Computed values

DFT-r2SCAN run on NaO₄VZn (I4̄, no. 82) finished: non-SOC r2SCAN band gap = 3.56 eV
DFT-r2SCAN run on C₄H₈Br₂N₄ (P2₁/c, no. 14) finished: non-SOC r2SCAN band gap = 3.91 eV
DFT-r2SCAN run on C32H24N6O2 (P-1) finished: non-SOC r2SCAN band gap = 3.24 eV
DFT-r2SCAN run on Sn2O(CN2) (Pccn) finished: non-SOC r2SCAN band gap = 1.58 eV
DFT-r2SCAN run on AgCl₆Cs₂Ir (Fm3̄m, no. 225) finished: non-SOC r2SCAN band gap = 1.06 eV
DFT-r2SCAN run on CaFLiNb₂O₆ (I4̄m2, no. 119) finished: non-SOC r2SCAN band gap = 2.42 eV
DFT-r2SCAN run on C₁₁H₂₀Cl₃GaN₂ (P1̄, no. 2) finished: non-SOC r2SCAN band gap = 4.38 eV
DFT-r2SCAN run on C₁₈H₂₄F₁₂N₈NiP₂ (P1̄, no. 2) finished: non-SOC r2SCAN band gap = 2.91 eV
DFT-r2SCAN run on Ba₃LaLuS₆ (R3̄c, no. 167) finished: non-SOC r2SCAN band gap = 2.61 eV